Computed values

According to DFT (PBEsol), orthorhombic Ti6Cd2Cu (space group Fmmm, no. 69) (remark: doubtful: the cell and its end members may not have kept one structure) has an energy of mixing from Ti2Cd and Ti2Cu in the I4/mmm structure of 39.48 meV/atom.